| compound | symmetry | case | measured | theory | calculated E_gap [eV] |
|---|---|---|---|---|---|
| C21H14N2O3 | P21 | - | - | r2SCAN+rVV10 | 2.90 |
| PtNi4Co5 | P1, #1 | - | - | r²SCAN | 0.00 |
| ordered HgGe0.5Si0.5As2 | I-4, #82 | - | - | GGA-PBEsol | 0.00 |
| scheelite lutetium orthovanadate | - | - | LuVO4 (I41/amd): band gap = 3.8 eV (single crystal) | SG4 | 2.67 |
| ordered Ba0.75Ca0.25 | Pm-3m, #221 | - | - | DFT-LDA | 0.00 |
| AlAgZr | P-6m2, #187 | -1.5% uniaxial strain along [0001] | - | SOGGA | 0.00 |
| In5Hf4Sc | P4/mmm, #123 | - | - | r²SCAN | 0.00 |
| ZnNa2Si2O6 | Fdd2, #43 | - | - | GW (G0W0@r2SCAN) | 7.48 |
| ordered V3Al0.5Ga0.5 | Pm-3, #200 | on the lattice of V6AlSn | - | HSE | 0.00 |
| RhMn2Sr3O9 | P-3m1, #164 | - | - | HSE | 0.00 |
| BiRh2Sc | Fm-3m, #225 | - | - | r²SCAN | 0.00 |
| KCN5O2 | Cc, #9 | -1.5% biaxial strain in the (001) plane, other dimensions held | - | HSE | 4.34 |
| SnInS2 | R-3m, #166 | - | - | GGA-PBEsol | 0.00 |
| C16H16O5 | P2_1, #4 | - | - | HSE | 4.08 |
| Sc4Ga4Ti7GeNb4Sb4O48 | Cm, #8 | - | - | HSE | 3.47 |
| C19H13IN2O2 | P2_1, #4 | - | - | r2SCAN+rVV10 | 2.77 |
| AlAgSeS | Cc, #9 | - | - | r²SCAN | 2.12 |
| PbIr | P6_3/mmc, #194 | - | - | GGA-PBEsol | 0.00 |
| TaYCa2N4 | P2/m, #10 | - | - | r²SCAN | 0.26 |
| Sc4HfN5 | I4/m | - | - | r²SCAN | 0.00 |
| AsOF | P2_1, #4 | - | - | HSE06+D3(BJ) | 5.39 |
| SbPO4 | P21/m | - | - | HSE | 5.23 |
| Cu4RbFr3 | Pmmm, #47 | +1% biaxial strain in the (001) plane, other dimensions held | - | HSE | 0.00 |
| GaCuPt2 | P4/mmm, #123 | - | - | DFT-LDA | 0.00 |
| C14H18Ag2Cl4N2 | C2/m | -3% biaxial strain in the (001) plane | - | DFT-LDA | 0.57 |
| PtGeS4 | C2/m | - | - | HSE | 1.95 |
| wurtzite aluminum arsenide | P6_3mc, #186 | +2.4% uniaxial strain along [0001], other dimensions held | unstrained AlAs (F-43m): band gap = 2.16 eV (approximate) | GLLB-SC | 2.75 |
| ordered K0.75Li0.25Ge0.5Si0.5 | Pnma, #62 | - | - | HSE | 1.79 |
| BiTiBaNaO6 | F-43m, #216 | on the lattice of NaSrTiBiO6 | - | GGA-PBEsol | 0.99 |
| PaSc2Cs3Se6 | C2/m, #12 | - | - | HSE | 0.00 |
| PdIn | P6/mmm | - | PdIn (B2, Pm-3m): band gap = 0 eV (a metal, no gap) | SCAN+rVV10 | 0.00 |
| Pa2GeAs3 | P-4m2, #115 | - | - | r²SCAN | 0.00 |